* C8H10O8P2U [P21/c]: r2SCAN+rVV10 elastic stiffness C44 10.3 GPa, elastic stiffness C55 27.1 GPa, elastic stiffness C66 26.2 GPa, elastic stiffness C15 14.8 GPa, elastic stiffness C25 5.2 GPa, elastic stiffness C35 16.0 GPa
* monoclinic Sr2ZnMoO6 [P21/c, no. 14]: r²SCAN elastic stiffness C11 242 GPa, elastic stiffness C12 94.0 GPa, elastic stiffness C13 129 GPa, elastic stiffness C22 232 GPa, elastic stiffness C23 106 GPa, elastic stiffness C33 211 GPa
* half-Heusler TiNiSn [F-43m, no. 216], elements: metals: r²SCAN (remark: another defect is cheaper) lowest antisite pair formation energy 3.91 eV
* Mn3Fe3(PO4)4 [P21]: r2SCAN+U average QTAIM atomic volume of Mn 11.3 Å^3, average QTAIM atomic volume of Fe 11.1 Å^3, average QTAIM atomic volume of P 2.7 Å^3, average QTAIM atomic volume of O 14.4 Å^3
* monoclinic ordered Mg2In0.5Ga0.5 [C2/m, no. 12]: r²SCAN plasma frequency 7.54 eV, rms band velocity at the Fermi level 12.2 ×10⁵ m/s, ρ0λ product 11.2 ×10⁻¹⁶ Ω m², minimum plasma frequency 7.14 eV, ωp,max 7.86 eV, ρλ along the most favorable axis 10.6 ×10⁻¹⁶ Ω m²
* monoclinic C22H14N2O2S [C2/c, no. 15]: MN15-L calculated band gap Eg 2.0 eV
* tetragonal Ca2Cu4Zn3Al [P-4m2, no. 115]: r²SCAN volume-specific absorption cross-section σ_abs/V of a small sphere in H₂O (400–700 nm) 28 μm²/μm³, volume-specific absorption cross-section σ_abs/V of a small sphere in H₂O (700–1350 nm) 2.2 μm²/μm³
* tetragonal Pd8Ga [I4/mmm, no. 139]: r²SCAN interband contribution to ε2 at 0.5 eV 86, interband contribution to ε2 at 0.75 eV 58, interband contribution to ε2 at 1 eV 42, interband contribution to ε2 at 1.25 eV 32, interband contribution to ε2 at 1.5 eV 24, interband contribution to ε2 at 2 eV 16
* amorphous In53Sn34Ga13 oxide: r2SCAN+rVV10 (remark: a learned potential made the glass; this method failed its lab check; its conductivities tend to be low) Allen-Feldman thermal conductivity at 600 K 0.891 W/(m·K)
* hexagonal AgCuGa2O4 [P-6m2, no. 187], hole carriers: HSE06 with spin–orbit coupling largest ratio of power factor to scattering time at 300 K 25 ×10¹⁰ W/(m K² s), largest ratio of power factor to scattering time at 600 K 49 ×10¹⁰ W/(m K² s), largest ratio of power factor to scattering time at 900 K 62 ×10¹⁰ W/(m K² s)
* monoclinic Ir7SbSi10 [Cm, no. 8], near configuration: PBEsol (remark: doubtful: the reference from which the result counts may be unsound) energy of the pair relative to the two isolated defects -0.526 eV
* Mg3ZnSe4 [R-3m]: PBEsol elastic Debye temperature θD 358.8 K
* Ba2TiS4 [I4/mmm]: r2SCAN+rVV10 ΔE(VB1–VB2) 0.12 eV
* amorphous Al2O3-SiO2-P2O5 (molar ratio 43.7:41.3:15.1): r2SCAN+rVV10 (remark: a learned potential made the glass) mass density (ρ) 2.69 g/cc
* amorphous Ni63Ti21P16: r²SCAN (remark: a learned potential made the glass) mass density (ρ) 7.275 g/cc, formation energy per atom -0.471 eV per atom
* cubic ZnNpF6 [Fm-3m, no. 225]: r2SCAN+U calculated minimum direct band gap 2.83 eV, calculated band gap in the presence of spin-orbit coupling 2.68 eV
* SrCl2(110) (Fm-3m) on TeO2(110) (P41212): r2SCAN+rVV10 separation work 0.406 J m⁻², shortest distance across the interface 2.34 Å, potential step due to the interface dipole 0.625 eV
* tetragonal V4Zn5 [I4/mmm, no. 139], (101) slab, terminated by half a plane of V2Zn over VZn2: r²SCAN atom-projected moment m of the V atoms closest to the surface 1.95 Bohr magnetons
* orthorhombic CuMg2F6 [Cmce, no. 64]: r²SCAN magnetic moment at the Cu site 0.77 Bohr magnetons
* trigonal EuNiAtO6 [P312, no. 149]: r2SCAN+U magnetic moment at the Eu site 6.03 Bohr magnetons, magnetic moment at the Ni site 1.65 Bohr magnetons
* orthorhombic FrPd2Sb [Pmmn, no. 59]: r2SCAN+rVV10 electric field gradient (EFG) Vzz at antimony nuclei -4.60 ×10²¹ V/m², Sb-site field-gradient asymmetry parameter 0.91, Sb quadrupolar coupling constant CQ (absolute value) 60.4 MHz, highest Sb NQR frequency 16.2 MHz
* orthorhombic TbFe(CN)6·4H2O [Cmcm, no. 63]: r2SCAN+rVV10 (remark: 4f levels left out) energy above hull (E_hull) 261 meV/atom, calculated density 2.38 g/cc, μ_net without 4f moments 0.00 μB per formula unit
* triclinic Cu2Mg7O9 [P-1, no. 2], (023) slab, terminated by Cu2Mg7O9 over Cu2Mg7O9: r²SCAN specific surface energy 1.1 J m⁻²
* cubic MnPd7 [Fm-3m, no. 225]: r²SCAN average QTAIM atomic volume of Mn 10.8 Å^3, average QTAIM atomic volume of Pd 15.5 Å^3